* BaMgVF6 (Cccm, orthorhombic): r²SCAN+U maximum magnetic moment on an individual atom 2.22 μ_B, μ0M 0.00 T, E(lowest non-FM order) − E(FM) -56 meV per magnetic atom
* GdCu2O4 (C2/c): DFT (r2SCAN) largest magnetic moment from the spin density integrated over an atomic sphere 6.89 μ_B, average spin splitting within 1 eV below the valence band maximum 0.030 eV, mean spin splitting ⟨ΔEs⟩ of the empty bands (lowest 1 eV) 0.066 eV
* InMo3Se3 (P63/m, hexagonal): r²SCAN+rVV10 average volume per atom 21.9 Å³/atom
* Ca5Rh2 (C2/c): DFT (r2SCAN) G 18.4 GPa, Young's modulus E 47.2 GPa, Poisson's ratio 0.29, crystal density 3.43 g/cc, incompressibility K 35.9 GPa, universal elastic anisotropy index 0.57
* Mo16N21 (P-62m, hexagonal), (0001) surface plane, slab: large: DFT (r2SCAN) adsorption energy E_ads of F at the r2SCAN level -1.97 eV
* MgB4 (magnesium tetraboride) (Pnma, orthorhombic): DFT (r2SCAN) mh* along a 0.13 m_0, hole effective mass along [001] 0.56 m_0, b-axis hole effective mass 0.72 m_0
* YZr5 (P-62m, hexagonal): DFT (r2SCAN) Vzz at the Y nucleus 4.85 ×10²¹ V/m², ηQ(Y) 0.00
* MgMnGa4Se8 (P-4): r²SCAN+rVV10 bulk modulus divided by modulus of rigidity 1.89, longitudinal acoustic velocity 3.85 km s⁻¹, transverse speed of sound 2.15 km s⁻¹, average speed of sound 2.39 km s⁻¹, θD 244 K, κL,min 0.53 W m⁻¹ K⁻¹
* Bi12TiO20 (I23), electrons: r²SCAN + SOC thermopower at 300 K for a doping level of 1e+18 cm⁻³ -542 μV K⁻¹, thermopower at 300 K for a doping level of 1e+19 cm⁻³ -345 μV K⁻¹, thermopower at 300 K for a doping level of 1e+20 cm⁻³ -162 μV K⁻¹, thermopower at 300 K for a doping level of 1e+21 cm⁻³ -44 μV K⁻¹
* Na3Sc3ZrS8 (R-3m): DFT (r2SCAN) splitting of the top two valence bands 0.00 eV
* CsV3[BP2O8(OH)2]2·2H2O (C2/m, monoclinic): hybrid DFT (HSE06) optical permittivity ε_opt 2.78, RI 1.67, n_max − n_min 0.023, R (below Eg) 0.063, optical polarizability 37.2 Å³ per formula unit
* GaAlN2 (Pna21, orthorhombic), temperature: 600, bands: hse06, carriers: holes, doping: 19: AMSET without the carriers' screening of phonons (r²SCAN's bands fitted to HSE06's, with spin-orbit coupling) μp at 600 K from AMSET 7 cm² V⁻¹ s⁻¹, second-best-axis μp at 600 K computed with AMSET 5 cm² V⁻¹ s⁻¹, POP share of the total hole scattering rate at 600 K (pure crystal) 88 %, inverse hole lifetime due to polar phonons in the impurity-free crystal at 600 K 124.1 per ps, AMSET-calculated mobility at 600 K for a hole concentration of 10¹⁹ cm⁻³ 5 cm² V⁻¹ s⁻¹, AMSET-predicted p-type electrical conductivity at a carrier density of 10¹⁹ cm⁻³ and T = 600 K 9 S/cm
* CaAg4Zn2Al (R-3m, rhombohedral): DFT (r2SCAN) mean Bader atomic volume of calcium 14.3 Å3, mean Bader atomic volume of silver 22.7 Å3, mean Bader atomic volume of zinc 16.8 Å3, mean Bader atomic volume of aluminum 10.0 Å3
* SeF (P1, triclinic): r²SCAN+rVV10 splitting of the top two valence bands 0.38 eV
* hcp yttrium: revPBE+D3 incompressibility 42 GPa [expt.: bulk modulus 40 GPa (hcp, equation of state fit)]
* UPdSb2 (P4/nmm, tetragonal): DFT (r2SCAN) magnetic moment 0.00 μ_B/atom